crystal	space group	system	method	result
trigonal Cu3In2Ni	P-3m1, No. 164	-	LDA	min. optical phonon freq. at Γ (imag. as negative) 86.99 1/cm
tetragonal TiZn	P4/nmm, No. 129	same cell size and shape as TiAg	PBEsol	min. optical phonon freq. at Γ (imag. as negative) 94.48 1/cm
rhombohedral I6K2LaTl	R3, No. 146	-	PET-OMAD-S (machine-learned potential)	min. optical phonon freq. at Γ (imag. as negative) 22.71 1/cm
trigonal In2Pd4Ti3	P-3m1, No. 164	-	MACE-MPA-0 (machine-learned potential)	min. optical phonon freq. at Γ (imag. as negative) 60.12 1/cm
cubic IrW3	Pm-3n, No. 223	-	LDA	min. optical phonon freq. at Γ (imag. as negative) 89.76 1/cm
orthorhombic hafnium digermanide	Cmcm, No. 63	ε_biax = -4.5% in the (010) plane	MACE-MPA-0 (machine-learned potential)	min. optical phonon freq. at Γ (imag. as negative) 74.16 1/cm
tetragonal AuCa2Pd	P4/mmm, No. 123	-	HSE06	min. optical phonon freq. at Γ (imag. as negative) 30.60 1/cm
trigonal ordered SnTe0.25S1.75	P3m1, No. 156	ε_biax = +1.5% in the (0001) plane	r2SCAN+D3(BJ)	min. optical phonon freq. at Γ (imag. as negative) 69.08 1/cm
monoclinic lithium platinate	C2/m, No. 12	+0.75% uniaxial deformation along [100]	r2SCAN	min. optical phonon freq. at Γ (imag. as negative) 142.0 1/cm; mean clamped-ion dielectric constant 5.051; static refractive index n(0) averaged over directions 2.247
tetragonal IrPtScSn	I-4m2, No. 119	-	PET-MAD-S 1.6 (machine-learned potential)	min. optical phonon freq. at Γ (imag. as negative) 93.08 1/cm
MgZn2In2Se6	P1	-	MACE-MPA-0 (machine-learned potential)	min. optical phonon freq. at Γ (imag. as negative) 44.21 1/cm
triclinic Cs2Hg3Pb2S8	P-1, No. 2	-	PBEsol	min. optical phonon freq. at Γ (imag. as negative) 24.31 1/cm